DFT results

- ZnIn₂GeN₄ (space group Pna2₁, No. 33), (010) slab: the study of adsorption in HSE06 (starting from r²SCAN's structures) oxygen adsorption energy calculated with the HSE06 hybrid functional 2.19 eV, sulfur adsorption energy calculated with the HSE06 hybrid functional -0.32 eV, E_ads(O) − E_ads(S) (HSE06) 2.51 eV
- HfTiPdCu intermetallic (space group P4mm, No. 99): r2SCAN meta-GGA average interband ε₂ between 800 and 2500 nm 37
- Ag₂CdSnSSe₃ (space group Cm, No. 8): r2SCAN meta-GGA mean separation ⟨d⟩ between silver and its 4 closest neighbors 2.621 Å
- C₄H₁₃NO₆P₂Zn (space group P1̄, No. 2): r²SCAN+rVV10 average on-site IFC (N) 1011 N/m, average on-site IFC (H) 232 N/m, average on-site IFC (Zn) 204 N/m, average on-site IFC (C) 771 N/m, average on-site IFC (P) 959 N/m, average on-site IFC (O) 361 N/m